Calculated properties

Formula & Symmetry & System & Functional & Remark & Result & measured \\
\hline
monoclinic Bi$_{2}$Cu$_{3}$O$_{8}$ & P2$_{1}$/c & (001) face, terminated by half a layer of Cu$_{2}$O$_{4}$ over BiO$_{2}$ & r2SCAN & - & work function φ 6.41 eV & - \\
Sr4Tl3Pb & I4/mmm & - & r2SCAN & - & DOS at E$_{F}$ with SOC 0.51 per eV per atom & - \\
tetragonal AgBS$_{2}$O$_{8}$ & P4/ncc & - & r2SCAN & - & V$_{zz}$(S) -6.63 ×10²¹ V/m²; EFG asymmetry parameter η at the S site 0.82; S quadrupolar coupling magnitude 11.1 MHz; position of the highest-frequency peak in the sulfur NQR spectrum 6.15 MHz & - \\
ScNi2Ga3 & P6/mmm & - & r2SCAN & - & volume-normalised absorption cross-section of a small spherical particle in water over 400–700 nm 13 μm²/μm³; volume-normalised absorption cross-section of a small spherical particle in water over 700–1350 nm 8.7 μm²/μm³ & - \\
rhombohedral Zr$_{2}$Ti$_{2}$Mo$_{3}$N$_{7}$ & R3m & - & PET-OMat-S (machine-learned potential) & without LO-TO splitting & highest-frequency Γ mode without LO–TO splitting 567 cm^-1 & - \\
RbLiBeF4 & P63 & - & r2SCAN & - & electron effective mass for density of states calculations 0.61 m_0; CB effective density of states at room temperature 1.2e+19 cm⁻³; energy distance from the lowest conduction band to the next 1.33 eV; effective hole mass 13 m_0; m$_{h}$* (DOS) 25 m_0; N$_{v}$ at room temperature 3.1e+21 cm⁻³ & - \\
B1 CsBr & - & - & HSE06+BSE & - & E$_{b}$ (lowest direct exciton) 1.010 eV; energy of the lowest optically active exciton 4.360 eV; real part of the complex refractive index at 589 nm with excitonic effects 1.756 & CsBr (Pm-3m): refractive index = 1.669 (n infinity, electronic limit, no wavelength) \\
triclinic NbV$_{5}$(PO$_{4}$)$_{6}$ & P1 & - & r²SCAN+U & - & average partial charge on niobium by Bader partitioning 2.95 e; average partial charge on vanadium by Bader partitioning 1.90 e; average partial charge on phosphorus by Bader partitioning 3.90 e; average partial charge on oxygen by Bader partitioning -1.49 e & - \\
CdInGaTe4 & I-4 & - & r2SCAN & - & E$_{form}$ -0.49 eV atom⁻¹ & - \\
2H-MoS$_{2}$ & - & pair made of a P-for-S substitution and a W-for-Mo substitution (P$_\text{S}$–W$_\text{Mo}$) & r2SCAN & - & lowest calculated energy vs. the NN pair (charge -1, separation 3.98 Å) -0.04 eV; lowest calculated energy vs. the NN pair (charge -1, separation 4.61 Å) -0.03 eV; lowest calculated energy vs. the NN pair (charge -1, separation 5.08 Å) -0.03 eV & - \\
triclinic Sr$_{5}$Mo$_{2}$N$_{7}$ & P-1 & Si-for-N substitution (Si$_\text{N}$), 2i site at (0.03, 0.55, 0.82) & r²SCAN with HSE06 band edges & - & (0/+) CTL above the VBM 0.12 eV; donor ionization energy (0/+) 1.96 eV; acceptor ionization energy (-/0) 0.85 eV; (-/0) CTL below the CBM 1.24 eV & - \\
orthorhombic SrLu$_{2}$O$_{4}$ & Pnma & - & r2SCAN & - & E(VB) − E(VB−1) 0.00 eV & - \\
scheelite-type SrZnF$_{4}$ & - & - & HSE06 & - & computed minimum direct energy gap 7.61 eV; computed E$_{g}$ (with SOC) 7.60 eV & - \\
orthorhombic BaCO$_{3}$ & Pmmn & O self-interstitial (O$_\text{i}$) & r²SCAN with HSE06 band edges & further charges may be stable & 0–0 transition energy for electron capture starting from charge state -1 4.15 eV; reorganization energy for electron capture by the q = -1 defect 1.92 eV; ⟨ħω⟩ (e⁻ capture, initial q = -1) 87 meV; Huang–Rhys factor S (lower bound, electron capture, q = -1) 22.0; classical ΔE$_{b}$ for nonradiative electron capture at charge -1 0.64 eV; peak emission energy E$_{em}$ for electron capture at charge -1 (if radiative) 2.23 eV & - \\
ErYNCl3 & C2/m & - & r²SCAN+rVV10 & - & hole effective mass along [010] 0.87 m_0 & - \\
Cu2ZnIn2S5 & Cm & In on Zn's site, in the growth that favours it most & r²SCAN with HSE06 band edges & - & midgap formation energy 0.09 eV & - \\
K2Ba3Cu2Sb2S10 & C2/m & - & r²SCAN+SOC & The undoped crystal's own electrons and holes change the coefficient by 10 μV/K or more up to 10¹⁸ per cm³ at 900 K, and the second set's often at heavier doping and lower temperature too. Those values hang on the gap, and on giving electrons and holes the same relaxation time. r2SCAN usually makes a gap too narrow & σ/τ (undoped, 900 K) 0.0013 ×10¹⁸ per Ω m s & - \\
Y2FeSbO7 & Imma & - & r²SCAN+U and HSE06 & - & ε$_{s}$ 21.8 & - \\
monoclinic Rb$_{5}$Li$_{5}$CdMn$_{4}$Se$_{10}$ & Cm & - & r²SCAN+rVV10 & - & net magnetic moment μ 0.00 μB per atom & - \\
CsK2MnCl8 & P2/m & - & r²SCAN+U+rVV10 & - & K quadrupolar coupling magnitude 1.91 MHz; position of the highest-frequency peak in the potassium NQR spectrum 0.967 MHz; V$_{zz}$(Mn) 0.28 ×10²¹ V/m²; EFG asymmetry parameter η at the Mn site 0.37; Mn quadrupolar coupling magnitude 2.23 MHz; position of the highest-frequency peak in the manganese NQR spectrum 0.651 MHz & - \\
tetragonal ZnInSb$_{2}$ & I-42d & - & r²SCAN+rVV10 & - & L* 56; a* coordinate in CIELAB color space -8; CIELAB b* (+ yellow, − blue) -9; chroma in the CIE L*a*b* colour space 12 & - \\
orthorhombic C$_{7}$H$_{6}$NNaO$_{3}$S$_{2}$ & P2$_{1}$2$_{1}$2$_{1}$ & - & r²SCAN+rVV10 & - & bulk modulus B 14 GPa & - \\
X2-Y2SiO5 & C2/c & O vacancy, site 8f at 0.09 0.5 0.14 & DD-RSH-CAM & further charges may be stable & emission FWHM at room temperature for hole capture in charge state -1 0.65 eV & - \\
monoclinic NiRh$_{3}$Zn$_{6}$ & P2$_{1}$/m & - & r2SCAN & - & Ni 3d electron count per atom (filled states) 9.1; normalized first moment of the occupied Ni 3d projected density of states about E$_{F}$ -1.59 eV; Rh 4d electron count per atom (filled states) 8.8; normalized first moment of the occupied Rh 4d projected density of states about E$_{F}$ -2.38 eV; Zn 3d electron count per atom (filled states) 10; normalized first moment of the occupied Zn 3d projected density of states about E$_{F}$ -7.39 eV & - \\